DFT results

| Formula | Method | Remark | Unrelaxed work of separation [J/m²] | Spacing [Å] | Work function of the contact [eV] | Change of vacuum level on adding the sheet [eV] |
|---|---|---|---|---|---|---|
| 1L-ZrS3 contacted by CoSi2(110) | r²SCAN+rVV10 | - | 1.014 | 2.597 | 5.052 | -0.271 |
| monolayer SnSe on RuO2(110) | r²SCAN+rVV10 | the sheet didn't stay whole | 1.49 | 1.77 | 5.45 | -0.850 |